Within HSE06+D3(BJ), InSe (C2/m) is found to have a cell volume of 664.5 Å³ and a number of atoms in the cell of 24. Y3InN4 (P2/c, monoclinic) was studied in r²SCAN, where its cell volume equals 226.9 Å³ and its number of formula units Z equals 2.